trigonal Al1 Cu3 P2 (P3m1) by r²SCAN+rVV10 → density 5.05 g/cm³, energy above competing phases 33 meV/atom, cohesive energy 4.14 eV/atom, states at Fermi level 0.23 per eV per atom
orthorhombic As1 O2 (Pnma) by r²SCAN+rVV10 → density 4.42 g/cm³, energy above competing phases -6 meV/atom, cohesive energy 4.20 eV/atom